First-principles data

compound	space group	method	volume of the unit cell (Z = 2) [Å³]
NiAl₁₅Ge₁₆O₄₈	C2	r²SCAN	1866